{"compound": "rhombohedral PtZnF6", "space_group": "R-3", "method": "r2SCAN", "Zn root mean square displacement (1D RMSD) at 0 K [Å]": 0.043, "Pt root mean square displacement (1D RMSD) at 0 K [Å]": 0.030, "F root mean square displacement (1D RMSD) at 0 K [Å]": 0.062}
{"compound": "Cu3CrSe4", "space_group": "P-43m", "method": "r2SCAN", "Cu root mean square displacement (1D RMSD) at 0 K [Å]": 0.051, "Cr root mean square displacement (1D RMSD) at 0 K [Å]": 0.042, "Se root mean square displacement (1D RMSD) at 0 K [Å]": 0.044}
{"compound": "Ba7Al(BO3)6", "space_group": "R-3", "method": "r2SCAN", "Ba root mean square displacement (1D RMSD) at 0 K [Å]": 0.040, "Al root mean square displacement (1D RMSD) at 0 K [Å]": 0.047, "B root mean square displacement (1D RMSD) at 0 K [Å]": 0.055, "O root mean square displacement (1D RMSD) at 0 K [Å]": 0.063}
{"compound": "cubic TiTl2Cl6", "space_group": "Fm-3m", "method": "r2SCAN+rVV10", "Tl root mean square displacement (1D RMSD) at 0 K [Å]": 0.053, "Ti root mean square displacement (1D RMSD) at 0 K [Å]": 0.050, "Cl root mean square displacement (1D RMSD) at 0 K [Å]": 0.066}
{"compound": "trigonal ZnCdO2", "space_group": "P3m1", "method": "r2SCAN", "Cd root mean square displacement (1D RMSD) at 0 K [Å]": 0.043, "Zn root mean square displacement (1D RMSD) at 0 K [Å]": 0.044, "O root mean square displacement (1D RMSD) at 0 K [Å]": 0.057}
{"compound": "rhombohedral AuCoS2", "space_group": "R-3m", "method": "r2SCAN", "Co root mean square displacement (1D RMSD) at 0 K [Å]": 0.036, "Au root mean square displacement (1D RMSD) at 0 K [Å]": 0.039, "S root mean square displacement (1D RMSD) at 0 K [Å]": 0.043}
{"compound": "hexagonal Ni4CaB", "space_group": "P6/mmm", "method": "r2SCAN", "Ca root mean square displacement (1D RMSD) at 0 K [Å]": 0.049, "Ni root mean square displacement (1D RMSD) at 0 K [Å]": 0.043, "B root mean square displacement (1D RMSD) at 0 K [Å]": 0.058}
{"compound": "BeSnN2", "space_group": "Pna21", "method": "r2SCAN", "Be root mean square displacement (1D RMSD) at 0 K [Å]": 0.060, "Sn root mean square displacement (1D RMSD) at 0 K [Å]": 0.031, "N root mean square displacement (1D RMSD) at 0 K [Å]": 0.050}
{"compound": "tetragonal In3Hg2Ag3Te8", "space_group": "P-4", "method": "r2SCAN+rVV10", "Ag root mean square displacement (1D RMSD) at 0 K [Å]": 0.055, "Hg root mean square displacement (1D RMSD) at 0 K [Å]": 0.049, "In root mean square displacement (1D RMSD) at 0 K [Å]": 0.045, "Te root mean square displacement (1D RMSD) at 0 K [Å]": 0.043}
{"compound": "trigonal zirconium phosphite", "space_group": "P-3", "method": "r2SCAN+rVV10", "Zr root mean square displacement (1D RMSD) at 0 K [Å]": 0.038, "H root mean square displacement (1D RMSD) at 0 K [Å]": 0.130, "P root mean square displacement (1D RMSD) at 0 K [Å]": 0.044, "O root mean square displacement (1D RMSD) at 0 K [Å]": 0.069}
{"compound": "titania(B)", "space_group": "C2/m", "method": "r2SCAN", "Ti root mean square displacement (1D RMSD) at 0 K [Å]": 0.038, "O root mean square displacement (1D RMSD) at 0 K [Å]": 0.057}
{"compound": "cubic magnesium thiochromite", "space_group": "Fd-3m", "method": "r2SCAN", "Mg root mean square displacement (1D RMSD) at 0 K [Å]": 0.056, "Cr root mean square displacement (1D RMSD) at 0 K [Å]": 0.041, "S root mean square displacement (1D RMSD) at 0 K [Å]": 0.049}